First-principles data

- Cr₄Nd₂Si₅ (Ibam): DFT (PBE) volume of the unit cell 688.2 Å³, number of atoms in the cell 44
- Hg₃O (P1̄): r²SCAN+rVV10 volume of the unit cell 159.2 Å³, number of atoms in the cell 8
- WTiSi (Cmcm): MACE-MPA-0 (machine-learned potential) volume of the unit cell (Z = 4) 178.5 Å³
- Br₄I₂K₂Te (C2/m): PET-MAD-S 1.6+D3(BJ) (machine-learned potential) volume of the unit cell 651.3 Å³, number of atoms in the cell 18
- FePtPd6Ni8 (Cmmm): DFT (r2SCAN) volume of the unit cell (32 atoms) 408.4 Å³, volume per atom 12.76 Å³
- In₃Pd₂Y₃ (P6̄2m): hybrid DFT (HSE06) volume of the unit cell 187.7 Å³, number of atoms in the cell 8
- N₂ScTi₂ (Immm): r²SCAN+rVV10 volume of the unit cell (10 atoms) 122.4 Å³
- Cl₃CsNi (P6₃/mmc): r²SCAN+rVV10 volume of the unit cell (Z = 2) 257.2 Å³, volume per atom 25.72 Å³
- HfNNb (P3m1): DFT (r2SCAN) volume of the unit cell (Z = 1) 43.42 Å³, volume per atom 14.47 Å³
- Mg2Sn3O5 (R3m): DFT (PBEsol) volume of the unit cell (hexagonal axes, 30 atoms) 459.9 Å³
- Mg6SeSTe4 (C2/m): hybrid DFT (HSE06) volume of the unit cell (24 atoms) 566.7 Å³
- FeGeO₆PbTa (F4̄3m): DFT (PBE) volume of the unit cell 513.2 Å³, number of atoms in the cell 40, volume per atom 12.83 Å³
- ISi₂Sr₂ (P6₃/mmc): r²SCAN+rVV10 volume of the unit cell 282.5 Å³, number of atoms in the cell 10
- SnO2 (Pmn21): DFT (PBEsol) volume of the unit cell 68.38 Å³, number of formula units Z 2
- Cu₂GeSe₃ (Cm): SevenNet-l3i5 (machine-learned potential) volume of the unit cell (24 atoms) 538.1 Å³, volume per atom 22.42 Å³
- Rh2AgSi (P4/mmm): MACE-MPA-0 (machine-learned potential) volume of the unit cell 58.00 Å³, number of formula units Z 1
- Al₄CuPt (I422): PET-MAD-S 1.6 (machine-learned potential) volume of the unit cell (12 atoms) 184.0 Å³
- NiSe₅Te (P1): r²SCAN+rVV10 volume of the unit cell 158.6 Å³, number of formula units Z 1
- PdMg2 (Fm-3m): EAM (force field) volume of the unit cell (12 atoms) 286.9 Å³, volume per atom 23.91 Å³
- As₄Sn₃ (P6₃/m): PET-MAD-S 1.6 (machine-learned potential) volume of the unit cell (14 atoms) 462.2 Å³
- AgAlCu₂S₄ (I4̄2m): PET-OMAD-S (machine-learned potential) volume of the unit cell (16 atoms) 298.9 Å³, volume per atom 18.68 Å³
- BiISe (P4/nmm): vdW-DF3-opt2 volume of the unit cell 189.5 Å³, number of formula units Z 2, volume per atom 31.58 Å³
- Cd₂GaNa (F4̄3m): PBE+D3+SOC volume of the unit cell (16 atoms) 348.7 Å³
- LaFeGe3 (I4mm): rev-vdW-DF2 volume of the unit cell 195.0 Å³, number of atoms in the cell 10
- AuCu₄Pd (F4̄3m): DFT (PBEsol) volume of the unit cell (24 atoms) 307.3 Å³
- F₇RbSc₂ (Cmmm): DFT (r2SCAN) volume of the unit cell 286.0 Å³, number of atoms in the cell 20, volume per atom 14.30 Å³
- Ga3AlAs4 (Amm2): AM05 volume of the unit cell (16 atoms) 365.6 Å³
- Sb₂SnZn₂ (I4cm): r²SCAN+rVV10 volume of the unit cell (20 atoms) 500.8 Å³, volume per atom 25.04 Å³
- BrFGdH (R3̄m): r²SCAN+rVV10 volume of the unit cell (hexagonal axes) 405.1 Å³, number of atoms in the cell 24
- trirutile CoO₆Ta₂: r²SCAN+U volume of the unit cell (Z = 2) 206.6 Å³
- NaO₃Pa (Pm3̄m): DFT (r2SCAN) volume of the unit cell (5 atoms) 81.15 Å³
- LaLiSn (F4̄3m): DFT (r2SCAN) volume of the unit cell (12 atoms) 323.6 Å³, volume per atom 26.97 Å³